compound; space group; case; method; isomer shift against Ir metal (Ir) [mm/s]
LaIrPdGe2; P4/nmm; 193Ir Mössbauer spectrum; r²SCAN; 0.63